Calculated properties

We ran r2SCAN on trigonal La3SnTe2 (P-3m1) and found that its modulus of rigidity (G) is 28 GPa and its Young's modulus is 71 GPa.